Simulation summary

r²SCAN with hybrid band edges predicts that a-Al₀.₉Pr₀.₁O₁.₅ on top of GaN (remark: a learned potential made the glass; 4f levels left out) has a valence band lineup (GaN measured from Al₀.₉Pr₀.₁O₁.₅) of 1.192 eV.
r²SCAN with HSE06 band edges gives a-SiO₂ with a Zn₃Ta overlayer (remark: a learned potential made the glass; doubtful) a φBp of 5.076 eV.
r²SCAN with hybrid band edges predicts that amorphous Si0.6Pr0.4O1.8 on GaN (remark: a learned potential made the glass; 4f levels left out) has a valence band lineup (GaN measured from Si₀.₆Pr₀.₄O₁.₈) of 1.194 eV.
r²SCAN with HSE06 band edges gives crystalline Nb3MoN4 on amorphous HfO2 with 2 O/nm² between them (remark: a learned potential made the glass; doubtful) a φBp of 3.609 eV.
r²SCAN with HSE06 band edges gives a-HfO₂ with a crystalline MoTaN₂ overlayer, with 4.5 O/nm² at the interface (remark: a learned potential made the glass; doubtful) a φBp of 3.473 eV.
r²SCAN with HSE06 band edges predicts that largely disordered NiTi on amorphous Al2O3 with 4.5 O/nm² between them (remark: a learned potential made the glass; doubtful) has a φBp of 4.53 eV.
r²SCAN with hybrid band edges gives a-HfTiO₄ on top of GaN (remark: a learned potential made the glass) a valence band lineup (GaN measured from HfTiO₄) of 0.825 eV.
r²SCAN with HSE06 band edges predicts that a-HfO₂ with a Pt₃Sc overlayer (remark: a learned potential made the glass; doubtful) has a φBp of 3.359 eV.
r²SCAN with HSE06 band edges gives crystalline W3TiN4 on amorphous Al2O3 (remark: a learned potential made the glass; doubtful) a φBp of 3.038 eV.
r²SCAN with HSE06 band edges gives a-SiO₂ with a Ta₃Pt overlayer (remark: a learned potential made the glass; doubtful) a φBp of 4.94 eV.
r²SCAN with hybrid band edges gives a-B₀.₈Dy₀.₂O₁.₅ on top of 4H-SiC (remark: a learned potential made the glass; 4f levels left out) a valence band lineup (4H-SiC measured from B₀.₈Dy₀.₂O₁.₅) of 3.09 eV.
r²SCAN with HSE06 band edges predicts that a-HfO₂ with an Au₃Al overlayer (remark: a learned potential made the glass; doubtful) has a φBp of 3.77 eV.
r²SCAN with HSE06 band edges gives a-HfO₂ with a crystalline Hf overlayer (remark: a learned potential made the glass; doubtful) a φBp of 4.272 eV.
r²SCAN with hybrid band edges predicts that a-Si₀.₈Sc₀.₂O₁.₆₃N₀.₁₈ on top of 4H-SiC (remark: a learned potential made the glass) has a valence band lineup (4H-SiC measured from Si₀.₈Sc₀.₂O₁.₆₃N₀.₁₈) of 1.79 eV.
r²SCAN with hybrid band edges predicts that a-La₀.₅Ta₀.₅O₁.₇₁N₀.₁₉ on top of 4H-SiC (remark: a learned potential made the glass) has a valence band lineup (4H-SiC measured from La₀.₅Ta₀.₅O₁.₇₁N₀.₁₉) of 1.50 eV.
r²SCAN with HSE06 band edges predicts that a-HfO₂ with a W₃Ta overlayer (remark: a learned potential made the glass; doubtful) has a φBp of 4.06 eV.
r²SCAN with hybrid band edges gives a-La₀.₆Nb₀.₄O₁.₉ on top of GaN (remark: a learned potential made the glass) a valence band lineup (GaN measured from La₀.₆Nb₀.₄O₁.₉) of 0.803 eV.
r²SCAN with hybrid band edges gives a-Zr₀.₆Ba₀.₄O₁.₁₆N₀.₂₉ on top of GaN (remark: a learned potential made the glass) a valence band lineup (GaN measured from Zr₀.₆Ba₀.₄O₁.₁₆N₀.₂₉) of -0.221 eV.
r²SCAN with hybrid band edges predicts that a-Ga₀.₆In₀.₄O₁.₅ on top of GaN (remark: a learned potential made the glass) has a valence band lineup (GaN measured from Ga₀.₆In₀.₄O₁.₅) of 1.248 eV.
r²SCAN with HSE06 band edges gives a-Al₂O₃ with a CuMo overlayer (remark: a learned potential made the glass; doubtful) a φBp of 4.42 eV.
r²SCAN with HSE06 band edges predicts that a-Al₂O₃ with a crystalline W₃TiN₄ overlayer, with 4.5 O/nm² at the interface (remark: a learned potential made the glass; doubtful) has a φBp of 3.499 eV.
r²SCAN with hybrid band edges gives a-Ga₀.₈Zn₀.₂O₁.₄ on top of GaN (remark: a learned potential made the glass) a valence band lineup (GaN measured from Ga₀.₈Zn₀.₂O₁.₄) of 1.326 eV.
r²SCAN with hybrid band edges gives a-Ta₀.₈Hf₀.₂O₂.₄ on top of GaN (remark: a learned potential made the glass) a valence band lineup (GaN measured from Ta₀.₈Hf₀.₂O₂.₄) of 1.30 eV.
r²SCAN+rVV10 with HSE06 band edges predicts that monolayer BiOI on HfTe2 (remark: this method failed a lab check: a barrier's change between two contacts, against spectra) has a φBp of 2.007 eV.
r²SCAN+rVV10 with HSE06 band edges gives the Ag(111)/orthorhombic BiVO₄(001) contact (remark: this method failed a lab check: a barrier's change between two metals on one substrate) a φBp of 3.17 eV.
r²SCAN with HSE06 band edges predicts that crystalline Au3Ta on amorphous ZrO2 with 4.5 O/nm² between them (remark: a learned potential made the glass; doubtful) has a φBp of 3.098 eV.
r²SCAN+rVV10 with HSE06 band edges predicts that the Nb(110)–1L BiOBr interface (remark: this method failed a lab check: a barrier's change between two contacts, against spectra) has a φBp of 3.76 eV.
r²SCAN with HSE06 band edges predicts that a-SiO₂ with a WZr overlayer (remark: a learned potential made the glass; doubtful) has a φBp of 5.509 eV.
r²SCAN with HSE06 band edges gives largely disordered CdNi on amorphous HfSiO4 with 7 O/nm² between them (remark: a learned potential made the glass; doubtful) a φBp of 3.54 eV.
r²SCAN with HSE06 band edges predicts that a-Al₂O₃ with a Zr₃Si overlayer (remark: a learned potential made the glass; doubtful) has a φBp of 4.763 eV.
r²SCAN with HSE06 band edges predicts that a-HfO₂ with a CaTa overlayer (remark: a learned potential made the glass; doubtful) has a φBp of 4.549 eV.
r²SCAN+rVV10 with HSE06 band edges gives the W(100)–1L PbI₂ interface (remark: the sheet didn't stay whole; this method failed a lab check: a barrier's change between two contacts, against spectra) a φBp of 1.319 eV.